First-principles data

Sc<sub>3</sub>O<sub>3</sub>Se (R-3) was studied in DFT-r2SCAN, where its average QTAIM atomic volume of Sc equals 11.6 Å^3, its average QTAIM atomic volume of O equals 13.7 Å^3 and its average QTAIM atomic volume of Se equals 28.7 Å^3.
Within DFT-r2SCAN, the Ba-Mg-Ga-Sn compound BaMgGaSn<sub>2</sub> (I-4m2) is found to have an average QTAIM atomic volume of Ba of 29.6 Å^3, an average QTAIM atomic volume of Mg of 8.2 Å^3, an average QTAIM atomic volume of Ga of 25.8 Å^3 and an average QTAIM atomic volume of Sn of 39.8 Å^3.
Within DFT-r2SCAN, MgH2F6 (C2/c) is found to have an average QTAIM atomic volume of Mg of 4.6 Å^3, an average QTAIM atomic volume of H of 0.8 Å^3 and an average QTAIM atomic volume of F of 14.6 Å^3.
Within DFT-r2SCAN, the Sc-Ti-Ga compound Sc<sub>4</sub>TiGa<sub>5</sub> (P4/mmm) is found to have an average QTAIM atomic volume of Sc of 12.2 Å^3, an average QTAIM atomic volume of Ti of 12.4 Å^3 and an average QTAIM atomic volume of Ga of 23.9 Å^3.
L12 Pt<sub>3</sub>Al was studied in DFT-r2SCAN, where its average QTAIM atomic volume of Pt equals 17.9 Å^3 and its average QTAIM atomic volume of Al equals 5.1 Å^3.
C<sub>22</sub>H<sub>22</sub>CoN<sub>4</sub>O<sub>6</sub> (P-1) was studied in r²SCAN+rVV10, where its average QTAIM atomic volume of N equals 14.0 Å^3, its average QTAIM atomic volume of H equals 5.6 Å^3, its average QTAIM atomic volume of Co equals 9.3 Å^3, its average QTAIM atomic volume of C equals 9.8 Å^3 and its average QTAIM atomic volume of O equals 16.4 Å^3.
the Zn-In-Bi compound ZnIn<sub>6</sub>Bi (C2/m) was studied in DFT-r2SCAN, where its average QTAIM atomic volume of Zn equals 19.6 Å^3, its average QTAIM atomic volume of In equals 26.1 Å^3 and its average QTAIM atomic volume of Bi equals 33.1 Å^3.
BaZr(AsO<sub>4</sub>)<sub>2</sub> (P-3) was studied in DFT-r2SCAN, where its average QTAIM atomic volume of Ba equals 25.2 Å^3, its average QTAIM atomic volume of Zr equals 10.0 Å^3, its average QTAIM atomic volume of As equals 7.8 Å^3 and its average QTAIM atomic volume of O equals 17.0 Å^3.